1. dilead silicate (space group P1̄, #2), electron transport: HSE06+SOC thermoelectric power at 300 K and a carrier density of 1e+18 cm⁻³ -571 μV/K, thermoelectric power at 300 K and a carrier density of 1e+19 cm⁻³ -376 μV/K, thermoelectric power at 300 K and a carrier density of 1e+20 cm⁻³ -204 μV/K, thermoelectric power at 300 K and a carrier density of 1e+21 cm⁻³ -58 μV/K
2. Mg₄Se₃Te (space group R3m, #160), free holes: r2SCAN+SOC thermoelectric power at 300 K and a carrier density of 1e+18 cm⁻³ 452 μV/K, thermoelectric power at 300 K and a carrier density of 1e+19 cm⁻³ 254 μV/K, thermoelectric power at 300 K and a carrier density of 1e+20 cm⁻³ 71 μV/K, thermoelectric power at 300 K and a carrier density of 1e+21 cm⁻³ 22 μV/K
3. K2LiAlH6 (space group R-3m), electrons: HSE06+SOC thermoelectric power at 300 K and a carrier density of 1e+18 cm⁻³ -389 μV/K, thermoelectric power at 300 K and a carrier density of 1e+19 cm⁻³ -200 μV/K, thermoelectric power at 300 K and a carrier density of 1e+20 cm⁻³ -62 μV/K
4. CaCdGe (space group P6̄2m, #189), free holes: HSE06+SOC thermoelectric power at 300 K and a carrier density of 1e+18 cm⁻³ -8 μV/K, thermoelectric power at 300 K and a carrier density of 1e+19 cm⁻³ -6 μV/K, thermoelectric power at 300 K and a carrier density of 1e+20 cm⁻³ 8 μV/K, thermoelectric power at 300 K and a carrier density of 1e+21 cm⁻³ 18 μV/K
5. GeTeTh (space group I4/mmm, #139), electron transport: r2SCAN+SOC (remark: The undoped crystal's own electrons and holes change the coefficient by 10 μV/K or more up to 10²¹ per cm³ at 300 K, up to 10²¹ at 600 K and up to 10²¹ at 900 K, and the second set's often at heavier doping and lower temperature too. Those values hang on the overlap, and on giving electrons and holes the same relaxation time. r2SCAN can close a real gap. HSE06 gives these bands no gap) thermoelectric power at 300 K and a carrier density of 1e+21 cm⁻³ -36 μV/K
6. cadmium(II) sulfide (space group R3m, #160), free holes: HSE06+SOC thermoelectric power at 300 K and a carrier density of 1e+18 cm⁻³ 566 μV/K, thermoelectric power at 300 K and a carrier density of 1e+19 cm⁻³ 370 μV/K, thermoelectric power at 300 K and a carrier density of 1e+20 cm⁻³ 191 μV/K, thermoelectric power at 300 K and a carrier density of 1e+21 cm⁻³ 62 μV/K
7. CsTcO4 (space group Pnma), electrons: HSE06+SOC (remark: The electrons are so heavy that they may hop rather than move in bands, which the calculation assumes) thermoelectric power at 300 K and a carrier density of 1e+18 cm⁻³ -681 μV/K, thermoelectric power at 300 K and a carrier density of 1e+19 cm⁻³ -483 μV/K, thermoelectric power at 300 K and a carrier density of 1e+20 cm⁻³ -292 μV/K, thermoelectric power at 300 K and a carrier density of 1e+21 cm⁻³ -142 μV/K
8. YMgInS4 (space group Imma), electrons: r2SCAN+SOC thermoelectric power at 300 K and a carrier density of 1e+18 cm⁻³ -301 μV/K, thermoelectric power at 300 K and a carrier density of 1e+19 cm⁻³ -127 μV/K, thermoelectric power at 300 K and a carrier density of 1e+20 cm⁻³ -35 μV/K
9. caesium dichloroiodide (space group R3̄m, #166), electron transport: HSE06+SOC thermoelectric power at 300 K and a carrier density of 1e+18 cm⁻³ -622 μV/K, thermoelectric power at 300 K and a carrier density of 1e+19 cm⁻³ -425 μV/K, thermoelectric power at 300 K and a carrier density of 1e+20 cm⁻³ -239 μV/K, thermoelectric power at 300 K and a carrier density of 1e+21 cm⁻³ -115 μV/K
10. Al₃LaO₇Sr (space group Cmm2, #35), electron transport: r2SCAN+SOC thermoelectric power at 300 K and a carrier density of 1e+18 cm⁻³ -404 μV/K, thermoelectric power at 300 K and a carrier density of 1e+19 cm⁻³ -213 μV/K, thermoelectric power at 300 K and a carrier density of 1e+20 cm⁻³ -69 μV/K, thermoelectric power at 300 K and a carrier density of 1e+21 cm⁻³ 28 μV/K
11. CdSeO4 (space group Pmn21), holes: HSE06+SOC thermoelectric power at 300 K and a carrier density of 1e+18 cm⁻³ 798 μV/K, thermoelectric power at 300 K and a carrier density of 1e+19 cm⁻³ 600 μV/K, thermoelectric power at 300 K and a carrier density of 1e+20 cm⁻³ 402 μV/K, thermoelectric power at 300 K and a carrier density of 1e+21 cm⁻³ 210 μV/K
12. HgZnTe2 (space group Pmn21), electrons: r2SCAN+SOC (remark: The undoped crystal's own electrons and holes change the coefficient by 10 μV/K or more up to 10¹⁸ per cm³ at 900 K, and the second set's often at heavier doping and lower temperature too. Those values hang on the gap, and on giving electrons and holes the same relaxation time. r2SCAN usually makes a gap too narrow. HSE06 gives these bands a gap of 0.69 eV) thermoelectric power at 300 K and a carrier density of 1e+19 cm⁻³ -42 μV/K
13. Ag₂O₉Ti₄ (space group C2/m, #12), free holes: r2SCAN+SOC thermoelectric power at 300 K and a carrier density of 1e+18 cm⁻³ 704 μV/K, thermoelectric power at 300 K and a carrier density of 1e+19 cm⁻³ 506 μV/K, thermoelectric power at 300 K and a carrier density of 1e+20 cm⁻³ 307 μV/K, thermoelectric power at 300 K and a carrier density of 1e+21 cm⁻³ 105 μV/K
14. Bi4SnTe7 (space group P-3m1), holes: r2SCAN+SOC (remark: The undoped crystal's own electrons and holes change the coefficient by 10 μV/K or more up to 10¹⁹ per cm³ at 300 K, up to 10²⁰ at 600 K and up to 10²⁰ at 900 K, and the second set's often at heavier doping and lower temperature too. Those values, of which some even have their sign reversed, hang on the gap, and on giving electrons and holes the same relaxation time. r2SCAN usually makes a gap too narrow. HSE06 gives these bands a gap of 0.06 eV) thermoelectric power at 300 K and a carrier density of 1e+18 cm⁻³ 96 μV/K, thermoelectric power at 300 K and a carrier density of 1e+19 cm⁻³ 178 μV/K, thermoelectric power at 300 K and a carrier density of 1e+20 cm⁻³ 114 μV/K
15. LaNb₇O₁₉ (space group P321, #150), electron transport: HSE06+SOC thermoelectric power at 300 K and a carrier density of 1e+18 cm⁻³ -643 μV/K, thermoelectric power at 300 K and a carrier density of 1e+19 cm⁻³ -445 μV/K, thermoelectric power at 300 K and a carrier density of 1e+20 cm⁻³ -246 μV/K, thermoelectric power at 300 K and a carrier density of 1e+21 cm⁻³ -45 μV/K
16. BaCa₂In₆O₁₂ (space group P6̄, #174), free holes: HSE06+SOC thermoelectric power at 300 K and a carrier density of 1e+18 cm⁻³ 749 μV/K, thermoelectric power at 300 K and a carrier density of 1e+19 cm⁻³ 551 μV/K, thermoelectric power at 300 K and a carrier density of 1e+20 cm⁻³ 353 μV/K, thermoelectric power at 300 K and a carrier density of 1e+21 cm⁻³ 156 μV/K